DFT results

P4_2/mnm magnesium fluoride (100) deposited on P2/c magnesium tungstate (010); r2SCAN+rVV10; work of separation: 0.550 J/m²; shortest distance across: 1.97 Å; interface dipole: 1.48 eV
As6 B7 N1 [R3, rhombohedral]; r2SCAN+D3(BJ)-ATM; mean electron mass: 0.30 electron masses